First-principles data

With r2SCAN+rVV10 with HSE06 band edges, we obtain for P213 CoSi(100) on Ia-3 In2O3(100) (remark: this method failed a lab check: a barrier's change between two metals on one substrate) an n-type Schottky barrier of -0.49 eV and a p-type Schottky barrier of 3.09 eV.
With r2SCAN+rVV10 with HSE06 band edges, we obtain for silver(111) deposited on hafnium germanate (112) an n-type Schottky barrier of 3.12 eV.
Calculations on trigonal silicon nitride (10-10) covered by bcc niobium(110) with r2SCAN+rVV10 with HSE06 band edges (remark: this method failed a lab check: a barrier's change between two metals on one substrate) yield an n-type Schottky barrier of 3.66 eV and a p-type Schottky barrier of 2.48 eV.
With r2SCAN+rVV10 with HSE06 band edges, we obtain for 1L-MoSi2N4 on an iridium(111) electrode (remark: this method failed a lab check: a barrier's change between two contacts, against spectra) an n-type Schottky barrier of 1.19 eV and a p-type Schottky barrier of 1.19 eV.
Calculations on nickel antimonide/gallium antimonide (110) with r2SCAN with HSE06 band edges (remark: this method failed a lab check: a barrier's change between two contacts on one III–V crystal; this method failed a lab check: a barrier's change between two nitrides or other such compounds on Si or Ge) yield an n-type Schottky barrier of 0.35 eV and a p-type Schottky barrier of 0.18 eV.
Calculations on RhIn/c-BN(110) with r2SCAN with HSE06 band edges (remark: this method failed its lab check) yield an n-type Schottky barrier of 2.72 eV and a p-type Schottky barrier of 3.06 eV.
Calculations on rhombohedral sodium bifluoride (11-20) covered by trigonal discandium carbide (0001) with r2SCAN+rVV10 with HSE06 band edges (remark: this method failed a lab check: a barrier's change between two metals on one substrate) yield an n-type Schottky barrier of 1.59 eV and a p-type Schottky barrier of 7.82 eV.
Calculations on a-PTaO5 on 1L-WSe2 with r2SCAN with hybrid band edges (remark: a learned potential made the glass; this method failed its lab check) yield an electron injection barrier of 0.126 eV and a hole injection barrier of 4.515 eV.
Calculations on lead(001) deposited on yttrium orthovanadate (100) with r2SCAN+rVV10 with HSE06 band edges yield an n-type Schottky barrier of 0.31 eV.
Calculations on Pd5In3 on Ga2AsSb(001) with r2SCAN with HSE06 band edges (remark: this method failed its lab check) yield an n-type Schottky barrier of 0.14 eV and a p-type Schottky barrier of 0.27 eV.
Calculations on VSi2 on InAlAs2(001) with r2SCAN with HSE06 band edges (remark: this method failed a lab check: a barrier's change between two contacts on one III–V crystal; this method failed a lab check: a barrier's change between two nitrides or other such compounds on Si or Ge) yield an n-type Schottky barrier of 0.627 eV and a p-type Schottky barrier of 0.733 eV.
With r2SCAN with HSE06 band edges, we obtain for Sc2Sb/germanium(001) (remark: this method failed its lab check) an n-type Schottky barrier of 0.19 eV and a p-type Schottky barrier of 0.46 eV.
With r2SCAN+rVV10 with HSE06 band edges, we obtain for titanium nitride (001) deposited on lithium tantalate (10−10) an n-type Schottky barrier of 0.71 eV.
With r2SCAN with HSE06 band edges, we obtain for V2B3 on SiGe(001) (remark: this method failed its lab check) an n-type Schottky barrier of 0.60 eV and a p-type Schottky barrier of 0.43 eV.
Calculations on diplatinum silicide/SiGe(001) with r2SCAN with HSE06 band edges yield an n-type Schottky barrier of 0.54 eV and a p-type Schottky barrier of 0.49 eV.
With r2SCAN with HSE06 band edges, we obtain for La5Si3 on Si(001), with segregated Li (remark: this method failed its lab check) an n-type Schottky barrier of 0.18 eV and a p-type Schottky barrier of 0.94 eV.